Task: estimate the DFT (r2SCAN) result for Sc6Ni5Ir (Cmmm).
Answer: E_above_hull 5 meV atom⁻¹, cohesion energy 5.13 eV per atom, D(EF) 0.63 per eV per atom, unenhanced Sommerfeld coefficient γ 17.9 mJ/(mol K²), calculated density 6.62 g cm⁻³ and energy of formation including the spin-orbit interaction -0.578 eV per atom

Q: What does DFT (r2SCAN) give for La2CoGe2 (C2/m, #12)?
A: The E_above_hull is 64 meV atom⁻¹, the cohesion energy is 4.77 eV per atom, the D(EF) is 0.18 per eV per atom, the unenhanced Sommerfeld coefficient γ is 2.10 mJ/(mol K²) and the calculated density is 6.75 g cm⁻³.